Task: estimate the r²SCAN+rVV10 result for La₂IrBr in R3̄m, rhombohedral.
Answer: resistivity × MFP, worst axis 147 ×10⁻¹⁶ Ω m²

Q: What does r2SCAN give for YCoGa₄ in Cmcm, orthorhombic?
A: The resistivity × MFP, worst axis is 34.2 ×10⁻¹⁶ Ω m².

Task: estimate the r²SCAN+U result for La₄Ni₃FeO₁₂ in P1̄, triclinic.
Answer: resistivity × MFP, worst axis 64.2 ×10⁻¹⁶ Ω m² and transport spin polarisation 100 %

Task: estimate the r2SCAN result for Y5Mg2Ni2 in Cmce.
Answer: resistivity × MFP, worst axis 39.9 ×10⁻¹⁶ Ω m²

Q: What does r2SCAN give for Hf2Zr2C3 in C2/m?
A: The resistivity × MFP, worst axis is 33.2 ×10⁻¹⁶ Ω m².

Task: estimate the r2SCAN result for La₂AuZn₂ in C2/m, monoclinic.
Answer: resistivity × MFP, worst axis 33.4 ×10⁻¹⁶ Ω m²

Task: estimate the r2SCAN result for Ce₄Rh₄Si₃ in C2/c, monoclinic.
Answer: resistivity × MFP, worst axis 51.2 ×10⁻¹⁶ Ω m² and transport spin polarisation -59 %

Task: estimate the r²SCAN+rVV10 result for Ra₄TeI₅ in Immm, orthorhombic.
Answer: resistivity × MFP, worst axis 488 ×10⁻¹⁶ Ω m²